VRh4Ge2 [R-3m] | DFT-r2SCAN | formation energy relative to the convex hull 36 meV atom⁻¹ | cohesive energy E_c 5.37 eV per atom | electronic density of states at the Fermi level N(E_F) 0.26 per eV per atom | unrenormalised electronic heat capacity coefficient 4.27 mJ/(mol K²) | density 9.86 g/cc
In1 La15 Mg4 [P4/mmm, tetragonal] | DFT-r2SCAN | formation energy relative to the convex hull 34 meV atom⁻¹ | cohesive energy E_c 3.51 eV per atom | electronic density of states at the Fermi level N(E_F) 1.24 per eV per atom | unrenormalised electronic heat capacity coefficient 58.4 mJ/(mol K²) | density 5.68 g/cc
CaAl [Pmmn] | DFT-r2SCAN | formation energy relative to the convex hull 0.0 meV atom⁻¹ | cohesive energy E_c 3.13 eV per atom | electronic density of states at the Fermi level N(E_F) 0.46 per eV per atom | unrenormalised electronic heat capacity coefficient 2.14 mJ/(mol K²) | density 2.13 g/cc
La3TlC [Pm-3m] | DFT-r2SCAN | formation energy relative to the convex hull 0.0 meV atom⁻¹ | cohesive energy E_c 4.72 eV per atom | electronic density of states at the Fermi level N(E_F) 0.55 per eV per atom | unrenormalised electronic heat capacity coefficient 6.50 mJ/(mol K²) | density 7.29 g/cc | heat of formation with spin-orbit effects included -0.440 eV per atom
Hf2 Mg1 Pd3 [P-3m1, trigonal] | DFT-r2SCAN | formation energy relative to the convex hull 27 meV atom⁻¹ | cohesive energy E_c 5.13 eV per atom | electronic density of states at the Fermi level N(E_F) 0.59 per eV per atom | unrenormalised electronic heat capacity coefficient 8.34 mJ/(mol K²) | density 11.05 g/cc | heat of formation with spin-orbit effects included -0.676 eV per atom
Au8 Ga1 [I4/mmm, tetragonal] | DFT-r2SCAN | formation energy relative to the convex hull 36 meV atom⁻¹ | cohesive energy E_c 3.37 eV per atom | electronic density of states at the Fermi level N(E_F) 0.30 per eV per atom | unrenormalised electronic heat capacity coefficient 6.39 mJ/(mol K²) | density 17.5 g/cc | heat of formation with spin-orbit effects included -0.017 eV per atom
CaScBi2 [R-3m] | r²SCAN+rVV10 | formation energy relative to the convex hull 71 meV atom⁻¹ | cohesive energy E_c 3.71 eV per atom | electronic density of states at the Fermi level N(E_F) 0.44 per eV per atom | unrenormalised electronic heat capacity coefficient 4.16 mJ/(mol K²) | density 6.96 g/cc | heat of formation with spin-orbit effects included -0.854 eV per atom
As4 Hf1 Ni4 Ti2 [Pm, monoclinic] | DFT-r2SCAN | formation energy relative to the convex hull 11 meV atom⁻¹ | cohesive energy E_c 4.93 eV per atom | electronic density of states at the Fermi level N(E_F) 0.18 per eV per atom | unrenormalised electronic heat capacity coefficient 4.6 mJ/(mol K²) | density 8.20 g/cc | heat of formation with spin-orbit effects included -0.765 eV per atom